Computed values

(10-10) MnBaP2Se8 surface in P-3, 10.5 Å slab by SevenNet-l3i5 (machine-learned potential) -> γ_surf 0.01 J/m^2
SnMgCu2Se4 in I-4, at T = 300 K by r²SCAN -> lattice thermal conductivity along the a axis within a single 100 nm grain 2.0 W/mK, single-grain lattice thermal conductivity κl (b axis, 100 nm grain) 2.0 W/mK, lattice thermal conductivity along the c axis within a single 100 nm grain 2.0 W/mK
InLiK2As2 in Cmce, potassium monovacancy, 8e (0.25, 0.18, 0.25), under optimal growth conditions for forming this defect by r2SCAN+rVV10 with HSE06 band edges -> charge-state 0 formation energy (EF at the VB maximum) 0.92 eV, charge-state -1 formation energy (EF at the VB maximum) 0.98 eV
La2IrGa3 in Fmmm by r²SCAN -> real part of the dielectric function at 633 nm -2.8, imaginary part of the dielectric function at 633 nm 11
Zn2CuMg2 in Cmc21 by r²SCAN -> main component Vzz of the EFG tensor at Cu 3.35 ×10²¹ V/m², EFG asymmetry (Cu) 0.45, magnitude of the Cu quadrupole coupling constant 17.8 MHz, Cu NQR frequency ν_NQR (highest line) 9.20 MHz
CdYbNa2Sb2 in Pmc21 by r2SCAN + spin-orbit coupling (remark: The undoped crystal's own electrons and holes change the coefficient by 10 μV/K or more up to 10²¹ per cm³ at 300 K, up to 10²¹ at 600 K and up to 10²¹ at 900 K, and the second set's often at heavier doping and lower temperature too. Those values, of which some even have their sign reversed, hang on the overlap, and on giving electrons and holes the same relaxation time. r2SCAN can close a real gap. HSE06 gives these bands a gap of 0.68 eV; The holes are so heavy that they may hop rather than move in bands, which the calculation assumes) -> conductivity-to-relaxation-time ratio (undoped, c direction, 300 K) 4.2 ×10¹⁸ per Ω m s, conductivity-to-relaxation-time ratio (undoped, c direction, 600 K) 13 ×10¹⁸ per Ω m s, conductivity-to-relaxation-time ratio (undoped, c direction, 900 K) 21 ×10¹⁸ per Ω m s
Nb6MoFe in I4/mmm by r²SCAN -> magnon bandwidth W 106 meV
RhInZnO4 in Imma by r²SCAN (remark: without LO-TO splitting) -> highest Γ-point phonon frequency 622 cm-1
Ga2Ta4N in Pbam by r²SCAN -> bare conduction-electron plasma energy Ep 3.49 eV, unscreened plasma energy (minimum over polarisation directions) 2.38 eV, lowest plasmon energy 20.46 eV, solar-weighted absorptance of an optically thick sample 46 %, visible light transmission (VLT) through a 10 nm film 22 %, hyperbolic window width 0.00 eV
Sn2Pb2TeS2Se in Cm by GGA-PBEsol -> enthalpy of formation -0.44 eV/atom
SnCuSb in F-43m by vdW-DF-cx -> lowest zone-centre optic mode frequency (negative when imaginary) 80.89 cm-1
SnP3O9 in P312 by r²SCAN (remark: has imaginary modes) -> lowest phonon frequency ω_min (imaginary shown as negative) -33 cm-1, highest lattice vibrational frequency 1356 cm-1
MnBaSiSe4 in P21/m by r2SCAN+rVV10 -> electron effective mass at 7° from [101] 0.69 m_e, electron effective mass along [010] 0.86 m_e, electron effective mass at 12° from [10−1] 3.1 m_e
ScMgZn2 in P63/mmc by r²SCAN -> occupation n_3d per Sc atom 2.4, centroid of the occupied Sc 3d PDOS (EF = 0) -1.69 eV, occupation n_3d per Zn atom 10, centroid of the occupied Zn 3d PDOS (EF = 0) -7.63 eV
ZrScP in P-62m by r²SCAN -> compression modulus 127 GPa
C13H11NO4 in P-1 by r2SCAN+rVV10 shifted to the HSE06 gap -> refractive index in the long-wavelength limit 1.88, optical permittivity ε_opt 3.54, RI at 589 nm 2.05, long-wavelength birefringence 0.719, birefringence at 589 nm 1.067, E_onset (direct absorption, α = 1/μm) 2.99 eV
Ga6P3As2Sb in P-4m2 by PET-MAD-S 1.6 (machine-learned potential) -> G_Hill 41.90 GPa, Hill-averaged Young's modulus 103.9 GPa, second-order elastic constant C11 129.0 GPa, second-order elastic constant C12 23.51 GPa, second-order elastic constant C13 47.25 GPa, second-order elastic constant C33 105.9 GPa
amorphous W67Ni33 alloy (at.%) by r²SCAN (remark: a learned potential made the glass; some cells are partly ordered; this method failed its lab check) -> thermal conductivity (electron + phonon) at 100 K 2.20 W/mK, thermal conductivity (electron + phonon) at 150 K 3.13 W/mK, thermal conductivity (electron + phonon) at 200 K 4.04 W/mK, thermal conductivity (electron + phonon) at 250 K 4.94 W/mK, thermal conductivity (electron + phonon) at 400 K 7.65 W/mK, thermal conductivity (electron + phonon) at 500 K 9.48 W/mK
RhNb6Sb in Pm-3 by r²SCAN -> interband imaginary permittivity ε″ at 0.5 eV 111, interband imaginary permittivity ε″ at 0.75 eV 68, interband imaginary permittivity ε″ at 1 eV 44, interband imaginary permittivity ε″ at 1.25 eV 58, interband imaginary permittivity ε″ at 1.5 eV 61, interband imaginary permittivity ε″ at 2 eV 34
PdLaGeN in P4/nmm by GGA-PBEsol -> compression modulus 132 GPa
Cs3Bi2Br9 in P-3m1 by r2SCAN0 -> computed lowest direct bandgap 4.14 eV [measured: band gap 2.5 eV]
Bi3Se4 in R-3m by optB88-vdW -> near-Fermi-level density of states (DOS, window half-width ≈ 0.4 eV) 0.368 states/eV per atom
CoRuMo in P63/mmc by r²SCAN (remark: doubtful: two programs disagree under PBEsol) -> RI at 589 nm 5.219, extinction coefficient at 589 nm 5.219, extinction coefficient at 193 nm 2.787
cubic Laves phase Ni2Y, using the lattice of CmNi2 by BLYP -> magnetic moment per atom 0.00 μB/atom
AgLiPd2Hf2 in Amm2 by GGA-PBEsol -> lowest zone-centre optic mode frequency (negative when imaginary) 17.64 cm-1
Cs2NaN3H6 in P42/m by r2SCAN shifted to the HSE06 gap -> refractive index in the long-wavelength limit 1.60, optical permittivity ε_opt 2.54, RI at 589 nm 1.63, long-wavelength birefringence 0.012, birefringence at 589 nm 0.014, V-number 23
Zr5Hf5Sb6 in Amm2 by r²SCAN -> occupation n_5d per Hf atom 3.3, centroid of the occupied Hf 5d PDOS (EF = 0) -2.39 eV, occupation n_4d per Zr atom 3.2, centroid of the occupied Zr 4d PDOS (EF = 0) -2.06 eV, occupation n_5s per Sb atom 1.4, centroid of the occupied Sb 5s PDOS (EF = 0) -10.75 eV
Zr3Zn5 in Amm2 by r²SCAN -> reflectivity at 450 nm 51 %, reflectivity at 550 nm 52 %, reflectivity at 633 nm 56 %, reflectivity at 650 nm 57 %
amorphous Si0.7Al0.3O1.13N0.48 on GaN by r2SCAN with hybrid band edges (remark: a learned potential made the glass) -> band offset VBM(GaN) − VBM(Si0.7Al0.3O1.13N0.48) 0.473 eV
Au2(Se2O5)(SeO3)2 in C2/c, Au vacancy, site 4c at 0.25 0.25 0 by r2SCAN with HSE06 band edges (remark: further charges may be stable) -> unpaired electron count at charge +2 1, unpaired electron count at charge +1 0.00, unpaired electron count at charge -1 0.00, unpaired electron count at charge -2 1, unpaired electron count at charge -3 0.00
ThOF2 in Pmmn by HSE -> computed direct gap Eg,dir 6.510 eV, hole effective mass (harmonic mean over directions) 0.983 m_e
ScNdO3 in Pnma by revPBE+D3 -> isotropic shear modulus 83.5 GPa, isotropic Young's modulus 214 GPa, isotropic Poisson's ratio 0.281, second-order elastic constant C11 273 GPa, second-order elastic constant C12 107 GPa, second-order elastic constant C13 123 GPa